Simulation summary

DFT (r2SCAN) predicts that Re3HS4 in C2/m has a zz component of the H electric-field-gradient tensor in its principal axis system of 1.86 ×10²¹ V/m², a H-site field-gradient asymmetry parameter of 0.01, a size of the H NMR quadrupolar coupling C_Q of 0.129 MHz and a frequency of the uppermost H NQR line of 0.097 MHz.

r2SCAN+rVV10 predicts that Cu(C4H4N2)(SCN) in P21 has a zz component of the Cu electric-field-gradient tensor in its principal axis system of -6.09 ×10²¹ V/m², a Cu-site field-gradient asymmetry parameter of 0.85, a size of the Cu NMR quadrupolar coupling C_Q of 32.4 MHz, a frequency of the uppermost Cu NQR line of 18.0 MHz, a zz component of the S electric-field-gradient tensor in its principal axis system of 21.3 ×10²¹ V/m² and a S-site field-gradient asymmetry parameter of 0.13.

DFT (r2SCAN) predicts that Mg2NiIn8 in P4/mmm has a zz component of the Mg electric-field-gradient tensor in its principal axis system of 0.48 ×10²¹ V/m², a Mg-site field-gradient asymmetry parameter of 0.00, a size of the Mg NMR quadrupolar coupling C_Q of 2.29 MHz, a frequency of the uppermost Mg NQR line of 0.687 MHz, a zz component of the Ni electric-field-gradient tensor in its principal axis system of -0.04 ×10²¹ V/m² and a Ni-site field-gradient asymmetry parameter of 0.00.

r2SCAN+U predicts that MgFeGeO4 in Imma has a zz component of the Ge electric-field-gradient tensor in its principal axis system of 0.30 ×10²¹ V/m², a Ge-site field-gradient asymmetry parameter of 0.33, a size of the Ge NMR quadrupolar coupling C_Q of 1.40 MHz and a frequency of the uppermost Ge NQR line of 0.232 MHz.

DFT (r2SCAN) gives Mg2Zr3Au3 in P63/mcm a zz component of the Mg electric-field-gradient tensor in its principal axis system of 0.13 ×10²¹ V/m², a Mg-site field-gradient asymmetry parameter of 0.00, a size of the Mg NMR quadrupolar coupling C_Q of 0.618 MHz, a frequency of the uppermost Mg NQR line of 0.185 MHz, a zz component of the Zr electric-field-gradient tensor in its principal axis system of -4.39 ×10²¹ V/m² and a Zr-site field-gradient asymmetry parameter of 0.25.

DFT (r2SCAN) predicts that HfZrFe in C2/m has a zz component of the Hf electric-field-gradient tensor in its principal axis system of 2.83 ×10²¹ V/m², a Hf-site field-gradient asymmetry parameter of 0.47, a size of the Hf NMR quadrupolar coupling C_Q of 230 MHz, a frequency of the uppermost Hf NQR line of 48.2 MHz, a zz component of the Zr electric-field-gradient tensor in its principal axis system of 3.89 ×10²¹ V/m² and a Zr-site field-gradient asymmetry parameter of 0.26.

DFT (r2SCAN) gives LaRe4GeSi in Amm2 a zz component of the La electric-field-gradient tensor in its principal axis system of -6.40 ×10²¹ V/m², a La-site field-gradient asymmetry parameter of 0.33, a size of the La NMR quadrupolar coupling C_Q of 31.9 MHz, a frequency of the uppermost La NQR line of 6.76 MHz, a zz component of the Ge electric-field-gradient tensor in its principal axis system of 5.72 ×10²¹ V/m² and a Ge-site field-gradient asymmetry parameter of 0.05.

r2SCAN+rVV10 gives Rb2SrSn2Te4 in C2/m a zz component of the Rb electric-field-gradient tensor in its principal axis system of -2.11 ×10²¹ V/m², a Rb-site field-gradient asymmetry parameter of 0.14, a size of the Rb NMR quadrupolar coupling C_Q of 6.80 MHz, a frequency of the uppermost Rb NQR line of 3.41 MHz, a zz component of the Sr electric-field-gradient tensor in its principal axis system of 1.32 ×10²¹ V/m² and a Sr-site field-gradient asymmetry parameter of 0.79.

DFT (r2SCAN) gives FePt2Cu2 in C2/m a zz component of the Fe electric-field-gradient tensor in its principal axis system of 3.95 ×10²¹ V/m², a Fe-site field-gradient asymmetry parameter of 0.20, a zz component of the Cu electric-field-gradient tensor in its principal axis system of 1.31 ×10²¹ V/m², a Cu-site field-gradient asymmetry parameter of 0.83, a size of the Cu NMR quadrupolar coupling C_Q of 6.97 MHz and a frequency of the uppermost Cu NQR line of 3.87 MHz.

r2SCAN+rVV10 predicts that Rb2TiI4Cl2 in C2/m has a zz component of the Cl electric-field-gradient tensor in its principal axis system of 7.45 ×10²¹ V/m², a Cl-site field-gradient asymmetry parameter of 0.24, a size of the Cl NMR quadrupolar coupling C_Q of 14.7 MHz and a frequency of the uppermost Cl NQR line of 7.43 MHz.

DFT (r2SCAN) predicts that Sr2NiAgAs4 in Amm2 has a zz component of the Ni electric-field-gradient tensor in its principal axis system of -3.43 ×10²¹ V/m², a Ni-site field-gradient asymmetry parameter of 0.96, a size of the Ni NMR quadrupolar coupling C_Q of 13.5 MHz, a frequency of the uppermost Ni NQR line of 7.70 MHz, a zz component of the Ag electric-field-gradient tensor in its principal axis system of -3.28 ×10²¹ V/m² and an Ag-site field-gradient asymmetry parameter of 0.63.

DFT (r2SCAN) gives kyawthuite (BiSbO4) in C2/c a zz component of the Bi electric-field-gradient tensor in its principal axis system of -48.5 ×10²¹ V/m², a Bi-site field-gradient asymmetry parameter of 0.09, a size of the Bi NMR quadrupolar coupling C_Q of 495 MHz, a frequency of the uppermost Bi NQR line of 82.5 MHz, a zz component of the Sb electric-field-gradient tensor in its principal axis system of -3.88 ×10²¹ V/m² and a Sb-site field-gradient asymmetry parameter of 0.34.

DFT (r2SCAN) gives HfCu2Ga3 in Cmmm a zz component of the Hf electric-field-gradient tensor in its principal axis system of -5.34 ×10²¹ V/m², a Hf-site field-gradient asymmetry parameter of 0.02, a size of the Hf NMR quadrupolar coupling C_Q of 435 MHz, a frequency of the uppermost Hf NQR line of 93.3 MHz, a zz component of the Cu electric-field-gradient tensor in its principal axis system of 2.10 ×10²¹ V/m² and a Cu-site field-gradient asymmetry parameter of 0.02.

DFT (r2SCAN) gives Hf2Co2In in Immm a zz component of the Hf electric-field-gradient tensor in its principal axis system of 5.64 ×10²¹ V/m², a Hf-site field-gradient asymmetry parameter of 0.44, a size of the Hf NMR quadrupolar coupling C_Q of 460 MHz, a frequency of the uppermost Hf NQR line of 96.5 MHz, a zz component of the Co electric-field-gradient tensor in its principal axis system of 3.47 ×10²¹ V/m² and a Co-site field-gradient asymmetry parameter of 0.07.

DFT (r2SCAN) predicts that Ru5Zn2B4 in Pbam has a zz component of the Zn electric-field-gradient tensor in its principal axis system of 3.76 ×10²¹ V/m², a Zn-site field-gradient asymmetry parameter of 0.97, a size of the Zn NMR quadrupolar coupling C_Q of 11.1 MHz and a frequency of the uppermost Zn NQR line of 2.95 MHz.

DFT (r2SCAN) predicts that Ti2NbC2 in C2/c has a zz component of the Nb electric-field-gradient tensor in its principal axis system of -8.98 ×10²¹ V/m², a Nb-site field-gradient asymmetry parameter of 0.50, a size of the Nb NMR quadrupolar coupling C_Q of 69.5 MHz, a frequency of the uppermost Nb NQR line of 11.4 MHz, a zz component of the C electric-field-gradient tensor in its principal axis system of 0.28 ×10²¹ V/m² and a C-site field-gradient asymmetry parameter of 0.87.

DFT (r2SCAN) predicts that Sr2LaRuO6 in C2/m has a zz component of the Sr electric-field-gradient tensor in its principal axis system of -4.52 ×10²¹ V/m², a Sr-site field-gradient asymmetry parameter of 0.84, a size of the Sr NMR quadrupolar coupling C_Q of 33.3 MHz, a frequency of the uppermost Sr NQR line of 5.22 MHz, a zz component of the La electric-field-gradient tensor in its principal axis system of -9.32 ×10²¹ V/m² and a La-site field-gradient asymmetry parameter of 0.09.

r2SCAN+rVV10 predicts that ordered HgSe0.25S0.75 in Pmn21 has a zz component of the Se electric-field-gradient tensor in its principal axis system of 0.76 ×10²¹ V/m² and a Se-site field-gradient asymmetry parameter of 0.13.

DFT (r2SCAN) predicts that Sr2Rh5Zn12 in R-3m has a zz component of the Sr electric-field-gradient tensor in its principal axis system of -0.85 ×10²¹ V/m², a Sr-site field-gradient asymmetry parameter of 0.00, a size of the Sr NMR quadrupolar coupling C_Q of 6.28 MHz and a frequency of the uppermost Sr NQR line of 1.05 MHz.

DFT (r2SCAN) predicts that BaMnIrP2 in I-4m2 has a zz component of the P electric-field-gradient tensor in its principal axis system of 3.51 ×10²¹ V/m² and a P-site field-gradient asymmetry parameter of 0.85.

DFT (r2SCAN) gives MnInZrSe3 in Cmcm a zz component of the Mn electric-field-gradient tensor in its principal axis system of -4.23 ×10²¹ V/m², a Mn-site field-gradient asymmetry parameter of 0.11, a size of the Mn NMR quadrupolar coupling C_Q of 33.8 MHz, a frequency of the uppermost Mn NQR line of 10.1 MHz, a zz component of the In electric-field-gradient tensor in its principal axis system of -2.05 ×10²¹ V/m² and an In-site field-gradient asymmetry parameter of 0.88.

DFT (r2SCAN) gives Zr5CuPb3 in P63/mcm a zz component of the Cu electric-field-gradient tensor in its principal axis system of 1.23 ×10²¹ V/m², a Cu-site field-gradient asymmetry parameter of 0.00, a size of the Cu NMR quadrupolar coupling C_Q of 6.52 MHz, a frequency of the uppermost Cu NQR line of 3.26 MHz, a zz component of the Pb electric-field-gradient tensor in its principal axis system of 18.4 ×10²¹ V/m² and a Pb-site field-gradient asymmetry parameter of 0.86.

r2SCAN+U predicts that AlVSbO6 in P42nm has a zz component of the Al electric-field-gradient tensor in its principal axis system of 0.66 ×10²¹ V/m², an Al-site field-gradient asymmetry parameter of 0.34, a size of the Al NMR quadrupolar coupling C_Q of 2.34 MHz, a frequency of the uppermost Al NQR line of 0.687 MHz, a zz component of the V electric-field-gradient tensor in its principal axis system of 9.02 ×10²¹ V/m² and a V-site field-gradient asymmetry parameter of 0.21.

DFT (r2SCAN) predicts that Th2Ru6C5 in P4/mbm has a zz component of the Th electric-field-gradient tensor in its principal axis system of -12.3 ×10²¹ V/m², a Th-site field-gradient asymmetry parameter of 0.27, a size of the Th NMR quadrupolar coupling C_Q of 926 MHz and a frequency of the uppermost Th NQR line of 274 MHz.